First-principles data

| crystal | case | functional | remark | result |
|---|---|---|---|---|
| amorphous SiN1.333 | La atom occupying a Si site (La(Si)) | DFT-HSE06 | this method missed its lab check in oxides; a learned potential made the glass; only 2 of 6 sites gave a value | spread (1σ) across sites of the vertical defect level above E_v for charge 0 to -1 0.19 eV |
| amorphous In2O3 | N on O's site | DFT-HSE06 | this method missed its lab check; a learned potential made the glass | spread (1σ) across sites of the vertical defect level above E_v for charge 0 to +1 0.21 eV; spread (1σ) across sites of the vertical defect level above E_v for charge -1 to 0 0.22 eV |
| amorphous MgAl2O4 | interstitial C | DFT-HSE06 | this method missed its lab check; a learned potential made the glass; only 2 of 6 sites gave a value | spread (1σ) across sites of the vertical defect level above E_v for charge +2 to +3 0.12 eV; spread (1σ) across sites of the vertical defect level above E_v for charge +2 to +1 0.16 eV |
| amorphous InGaZnO4 | Tl on In's site | DFT-HSE06 | this method missed its lab check; a learned potential made the glass; often inside a band | spread (1σ) across sites of the vertical defect level above E_v for charge -1 to -2 0.33 eV |
| amorphous HfSiO4 | P atom occupying a Hf site (P(Hf)) | DFT-HSE06 | this method missed its lab check; a learned potential made the glass; often inside a band | spread (1σ) across sites of the vertical defect level above E_v for charge 0 to +1 0.85 eV |
| amorphous HfO2 | Au atom occupying a Hf site (Au(Hf)) | DFT-HSE06 | this method missed its lab check; a learned potential made the glass | spread (1σ) across sites of the vertical defect level above E_v for charge 0 to -1 0.53 eV; spread (1σ) across sites of the vertical defect level above E_v for charge -1 to -2 0.30 eV; spread (1σ) across sites of the vertical defect level above E_v for charge -2 to -1 0.43 eV; spread (1σ) across sites of the vertical defect level above E_v for charge -2 to -3 0.47 eV; spread (1σ) across sites of the vertical defect level above E_v for charge -3 to -2 0.39 eV |